tetragonal Cs₄CuGaTe₄ (cesium copper gallium telluride) (P4̄2m)
functional: r2SCAN+rVV10
bulk modulus: 16 GPa

TmAu (110) grown on cubic CdSe (110)
functional: r2SCAN+rVV10
shortest distance across: 2.68 Å
interface dipole: -0.966 eV

rhombohedral ScNbCN (R3m)
functional: r²SCAN
volume: 11.3 Å³/atom

trigonal ScSiTe₃ (P3̄1m), iodine substitutional on tellurium (ITe)
functional: r2SCAN+rVV10 with HSE06 band edges
transition level above valence band (+1/0): 1.19 eV
transition level below conduction band (+1/0): 0.05 eV

CdZnTe2 (P-4m2)
functional: TASK
electron effective mass: 0.14 m_e

X2-Y₂SiO₅, interchange of one Si atom and one Y atom, charge: 0
functional: r²SCAN
energy to exchange two nearby atoms: 4.61 eV

monoclinic RbK₄Cl₅ (rubidium potassium chloride) (C2/m)
functional: r2SCAN+rVV10 shifted to the HSE06 gap
refractive index at long wavelengths: 1.54
electronic permittivity: 2.39
refractive index at 589 nm: 1.56
birefringence at long wavelengths: 0.000
birefringence at 589 nm: 0.000
Abbe number: 51

Ti2Ni9Pd (P4/mmm)
functional: r²SCAN
reflectance (450 nm): 67 %
reflectance (550 nm): 63 %
reflectance (633 nm): 63 %
reflectance (650 nm): 63 %

Ni7Si (Fm-3m), neutral Si vacancy, 32-atom cell
functional: GGA-PBEsol
remark: doubtful
net spin moment of the cell: 11.63 μB

monoclinic Ba₂LaTaO₆ (barium lanthanum tantalum oxide) (P2₁/c), potassium substitutional on barium (KBa), in the growth that favours it most
functional: r2SCAN with HSE06 band edges
formation energy with Fermi level in mid gap: -0.40 eV

monoclinic In₂Se₅ (indium selenide) (C2/m)
functional: HSE
electronic permittivity: 9.16
refractive index: 3.03
birefringence: 1.113
reflectance below the gap: 0.253
electronic polarisability: 33.3 Å³ per formula unit

B20 CoSi (P2₁3), hole transport
functional: r2SCAN + spin-orbit coupling
remark: The undoped crystal's own electrons and holes change the coefficient by 10 μV/K or more up to 10²¹ per cm³ at 300 K, up to 10²¹ at 600 K and up to 10²¹ at 900 K, and the second set's often at heavier doping and lower temperature too. Those values, of which some even have their sign reversed, hang on the overlap, and on giving electrons and holes the same relaxation time. HSE06 gives these bands no gap
Seebeck coefficient at 600 K (doping 1e+18 per cm³): -7 μV/K
Seebeck coefficient at 600 K (doping 1e+19 per cm³): -6 μV/K
Seebeck coefficient at 600 K (doping 1e+20 per cm³): 2 μV/K
Seebeck coefficient at 600 K (doping 1e+21 per cm³): 63 μV/K

InP (indium phosphide), chlorine hopping between interstitial positions, 1+ charge state
functional: r²SCAN
remark: not checked against measurements
migration barrier (in all three dimensions): 1.12 eV

tetragonal intermetallic Pd₂InGa (P4/mmm)
functional: MACE-MPA-0 (machine-learned potential)
remark: without LO-TO splitting
highest zone-center phonon: 158 cm-1

CaMn2Bi2 (P-3m1)
functional: r2SCAN+rVV10
rms displacement along one axis at 0 K (Ca): 0.057 Å
rms displacement along one axis at 0 K (Mn): 0.051 Å
rms displacement along one axis at 0 K (Bi): 0.037 Å

tetragonal intermetallic NbMnGa₂ (P4/mmm)
functional: r²SCAN
colour CIELAB (L*): 77
colour CIELAB (a*): 2
colour CIELAB (b*): 6
colour CIELAB (C*): 7